1. Rb3CaMg2F9 (space group P-3m1, trigonal): r²SCAN mean Bader basin volume (Rb) 22.5 Å³, mean Bader basin volume (Ca) 11.1 Å³, mean Bader basin volume (Mg) 4.6 Å³, mean Bader basin volume (F) 14.6 Å³
2. Ag2HgSnSeS3 (space group Cm, monoclinic): r2SCAN+rVV10 mean Bader basin volume (Ag) 22.3 Å³, mean Bader basin volume (Hg) 25.4 Å³, mean Bader basin volume (Sn) 19.5 Å³, mean Bader basin volume (Se) 30.7 Å³, mean Bader basin volume (S) 26.6 Å³